With r2SCAN+rVV10, we obtain for SrPb₅S₆ (space group #12) an energy above hull of 6 meV/atom, a cohesive energy of 3.96 eV/atom, a density of 6.89 g/cm³ and a formation energy with spin-orbit coupling of -0.869 eV/atom.
With r²SCAN, we obtain for Ba4OF6 (space group P42/nmc) an energy above hull of 25 meV/atom, a cohesive energy of 5.38 eV/atom and a density of 4.76 g/cm³.